First-principles data

ZrTaTe4 (C2/m) | r²SCAN+rVV10 | unit cell volume (Z = 2) 347.2 Å³
Th2AlH5 (I4/mcm) | r²SCAN+rVV10 | unit cell volume (32 atoms) 381.1 Å³ | volume per atom 11.91 Å³
MgZrSe2 (P63/mmc) | GGA-PBEsol | unit cell volume (8 atoms) 158.3 Å³ | volume per atom 19.79 Å³
Y2CuGe2 (C2/m) | r2SCAN meta-GGA | unit cell volume (20 atoms) 403.8 Å³
Si2CGe (R3m) | SevenNet-l3i5 (machine-learned potential) (remark: doubtful: it relaxed to a cell whose proportions differ from the given one's by over 8%) | unit cell volume (hexagonal axes) 181.8 Å³ | number of atoms in the cell 12
ScInN2 (R-3m) | GGA-PBEsol | unit cell volume (hexagonal axes) 141.7 Å³ | number of formula units Z 3
Mg2Ni3O8 (C2/m) | r²SCAN+U | unit cell volume 250.4 Å³ | number of atoms in the cell 26
CeIrBe (C2/m) | r2SCAN meta-GGA | unit cell volume 225.2 Å³ | number of formula units Z 4
α-strontium carbodiimide | r²SCAN+rVV10 | unit cell volume 262.6 Å³ | number of formula units Z 4
In3GaP2As2 (Amm2) | r2SCAN meta-GGA | unit cell volume 410.3 Å³ | number of atoms in the cell 16
KGaSnS4 (I-4) | PBEsol+D3(BJ) | unit cell volume (14 atoms) 362.5 Å³ | volume per atom 25.89 Å³
CsNS (Amm2) | PBEsol+D3(BJ) | unit cell volume (Z = 2) 137.9 Å³ | volume per atom 22.98 Å³
SbAsTe2I2 (P3m1) | r²SCAN+rVV10 | unit cell volume 204.1 Å³ | number of atoms in the cell 6 | volume per atom 34.02 Å³
Fe2Ni3Cu (P4/mmm) | EAM (force field) | unit cell volume (Z = 1) 68.15 Å³
NaLaPb2O6 (I-42m) | GGA-PBEsol | unit cell volume 288.4 Å³ | number of formula units Z 2 | volume per atom 14.42 Å³
GdTiN2 (R-3m) | r2SCAN meta-GGA | unit cell volume (hexagonal axes, 12 atoms) 143.8 Å³ | volume per atom 11.98 Å³
YSc4 (I4/m) | PET-OMAD-S (machine-learned potential) | unit cell volume 248.9 Å³ | number of formula units Z 2 | volume per atom 24.89 Å³
BaPd3In5 (Cmcm) | r2SCAN meta-GGA | unit cell volume 865.1 Å³ | number of formula units Z 4 | volume per atom 24.03 Å³
HfNbTi2N4 (Cmmm) | PET-OMAD-S (machine-learned potential) | unit cell volume 163.5 Å³ | number of atoms in the cell 16 | volume per atom 10.22 Å³
Sr4TeSe3 (R-3m) | GGA-PBEsol | unit cell volume (hexagonal axes) 749.5 Å³ | number of atoms in the cell 24
Cu2HgBr6 (C2/c) | r²SCAN+U+rVV10 | unit cell volume 1002 Å³ | number of atoms in the cell 36
Ta5NbSi2 (P-4m2) | HSE06 hybrid DFT | unit cell volume 132.6 Å³ | number of formula units Z 1
Re2Co2Pd2GaAl (P-4m2) | HSE03 | unit cell volume 110.9 Å³ | number of formula units Z 1
InTa2S4 (R-3m) | r²SCAN+rVV10 | unit cell volume (hexagonal axes) 421.3 Å³ | number of formula units Z 3 | volume per atom 20.06 Å³
KPb2Ta3O10 (P4/mmm) | r2SCAN meta-GGA | unit cell volume (Z = 1) 236.5 Å³ | volume per atom 14.78 Å³
BaAl2Se4 (Ama2) | r²SCAN+D4 | unit cell volume (Z = 4) 837.1 Å³
Cd3Hg2Se2Te3 (Cm) | MACE-MPA-0 (machine-learned potential) | unit cell volume 688.2 Å³ | number of formula units Z 2
BaGe7N10 (Pc) | HSE06 hybrid DFT | unit cell volume 501.5 Å³ | number of atoms in the cell 36 | volume per atom 13.93 Å³
YCu3Al2 (P6/mmm) | BEEF-vdW | unit cell volume 97.71 Å³ | number of atoms in the cell 6
fcc platinum | AM05 | unit cell volume (4 atoms) 59.72 Å³ | volume per atom 14.93 Å³
SrPbTi2O6 (Pmm2) | GGA-PBEsol | unit cell volume (10 atoms) 121.2 Å³
PtSb2S4 (C2/m) | r²SCAN+rVV10 | unit cell volume (Z = 4) 703.1 Å³